Calculated properties

formula & symmetry & functional & mean time between polar phonon emissions by a hot electron [fs] & hot-electron energy loss rate due to polar optical phonons [eV/ps] & eff. mass of a hot conduction-band electron [m_0] & inverse effective dielectric constant (1/ε_∞ − 1/ε_0) for carrier cooling \\
\hline
Mg₃TeO₆ & No. 148 & r2SCAN+rVV10 & 3.2 & 24.779 & 0.475 & 0.2034 \\